| Crystal | Space group | Functional | Result |
|---|---|---|---|
| RbMnNpS4 | P2_1/m | r²SCAN+rVV10 | mean Bader atomic volume of rubidium 27.5 Å^3; mean Bader atomic volume of manganese 11.1 Å^3; mean Bader atomic volume of neptunium 19.4 Å^3; mean Bader atomic volume of sulfur 28.7 Å^3 |
| EuGa3(BO3)4 | C2 | r²SCAN | mean Bader atomic volume of europium 14.9 Å^3; mean Bader atomic volume of gallium 6.9 Å^3; mean Bader atomic volume of boron 1.4 Å^3; mean Bader atomic volume of oxygen 12.7 Å^3 |
| TlSe2Cl6 | C2/c | r²SCAN+rVV10 | mean Bader atomic volume of thallium 29.7 Å^3; mean Bader atomic volume of selenium 22.9 Å^3; mean Bader atomic volume of chlorine 31.0 Å^3 |
| Ba2HfTe2S2 | I4/mmm | r²SCAN+rVV10 | mean Bader atomic volume of barium 27.3 Å^3; mean Bader atomic volume of hafnium 12.9 Å^3; mean Bader atomic volume of tellurium 47.9 Å^3; mean Bader atomic volume of sulfur 26.8 Å^3 |
| TiSnTe2 | R-3m | r²SCAN+rVV10 | mean Bader atomic volume of titanium 10.8 Å^3; mean Bader atomic volume of tin 35.1 Å^3; mean Bader atomic volume of tellurium 34.1 Å^3 |
| NaCdGe | Imm2 | r²SCAN | mean Bader atomic volume of sodium 9.5 Å^3; mean Bader atomic volume of cadmium 28.0 Å^3; mean Bader atomic volume of germanium 29.7 Å^3 |
| ScHf2Pd4Ge4 | Immm | r²SCAN | mean Bader atomic volume of scandium 12.4 Å^3; mean Bader atomic volume of hafnium 14.2 Å^3; mean Bader atomic volume of palladium 18.3 Å^3; mean Bader atomic volume of germanium 18.2 Å^3 |
| Mg5RhCu | Cmcm | r²SCAN | mean Bader atomic volume of magnesium 7.6 Å^3; mean Bader atomic volume of rhodium 55.2 Å^3; mean Bader atomic volume of copper 36.8 Å^3 |
| Pd3PtSb2 | Cmc2_1 | r²SCAN | mean Bader atomic volume of palladium 17.2 Å^3; mean Bader atomic volume of platinum 19.5 Å^3; mean Bader atomic volume of antimony 17.7 Å^3 |
| NbVCo | Amm2 | r²SCAN | mean Bader atomic volume of niobium 15.6 Å^3; mean Bader atomic volume of vanadium 12.0 Å^3; mean Bader atomic volume of cobalt 14.2 Å^3 |
| CuMg2V2O8 | P2_1/c | r²SCAN | mean Bader atomic volume of copper 9.2 Å^3; mean Bader atomic volume of magnesium 4.7 Å^3; mean Bader atomic volume of vanadium 7.4 Å^3; mean Bader atomic volume of oxygen 13.8 Å^3 |
| Ba2Cu4SnSb3 | P-4m2 | r²SCAN | mean Bader atomic volume of barium 25.9 Å^3; mean Bader atomic volume of copper 16.9 Å^3; mean Bader atomic volume of tin 26.4 Å^3; mean Bader atomic volume of antimony 29.9 Å^3 |